r2SCAN run on Y3Rh2Sb3 (R3m) finished: total spin moment = 0.00 μB/formula unit
LAK run on L12 Ni3Pt (Pm-3m) finished: net magnetic moment = 3.07 μB/formula unit
r2SCAN run on Cu2InGaTe4 (I-4) finished: net magnetic moment = 0.00 μB per formula unit
r2SCAN+rVV10 run on La2O3Te (Cmm2) finished: magnetic moment = 0.00 μB per formula unit
r2SCAN run on Zr2Ge3 (I-4m2) finished: total spin moment = 0.00 μB per formula unit
LAK run on NbMn2 (P6_3/mmc) (remark: in its own antiferromagnetic order) finished: total magnetic moment = 0.00 μB per formula unit
r2SCAN run on ErAu2 (I4/mmm) (remark: 4f moments left out) finished: magnetic moment per formula unit = 0.00 μB
r2SCAN+rVV10 run on Co3InN (Pm-3m) finished: net moment = 3.27 μB per formula unit
r2SCAN run on LiMnNiSi (P-3m1) finished: net magnetic moment = 3.86 μB per formula unit
PBEsol run on Zr5Fe4Rh (P4/mmm) finished: net magnetic moment = 0.95 μB per formula unit
r2SCAN+U+rVV10 run on Co2FeO3F (C2/m) finished: total magnetic moment = 5.00 μB per formula unit
r2SCAN run on CaGa2Sb2O7 (R32) finished: total magnetic moment per formula unit = 0.00 μB